Calculated properties

GeSi (space group C2/m) by r2SCAN => volume of the unit cell (24 atoms) 525.1 Å³
Sn3SiO8 (space group Immm) by PET-OMat-S (machine-learned potential) => cell volume 274.4 Å³, number of formula units Z 2, volume per atom 11.43 Å³
hexagonal diamond elemental tin (space group P6_3/mmc) by PBEsol => unit-cell volume 139.6 Å³, number of atoms in the cell 4, volume per atom 34.89 Å³
Bi2Ga4O9 (space group Pbam) by HSE06 => cell volume V 393.3 Å³, number of formula units Z 2
BaSrNI (space group R-3m) by r2SCAN+rVV10 => conventional cell volume (hexagonal axes, 24 atoms) 691.7 Å³
Cs3Co2Fe2O8 (space group C2) by r2SCAN+U => conventional cell volume (30 atoms) 573.3 Å³
WBPS2 (space group P-3m1) by r2SCAN+rVV10 => cell volume 157.6 Å³, number of formula units Z 2
BiSb (space group R3m) by PET-MAD-S 1.6+D3(BJ) (machine-learned potential) => volume of the unit cell (hexagonal axes, 6 atoms) 199.5 Å³
CrAu4 (space group I4/m) by r2SCAN => volume of the conventional unit cell (Z = 2) 170.6 Å³
LuCuP2Se6 (space group P31c) by r2SCAN+rVV10 => unit cell volume (Z = 2) 491.4 Å³
LaAuAl5 (space group P4/mmm) by r2SCAN => volume of the conventional unit cell 140.7 Å³, number of atoms in the cell 7
B4AsN3 (space group P-43m) by HSE06 => cell volume V 61.00 Å³, number of formula units Z 1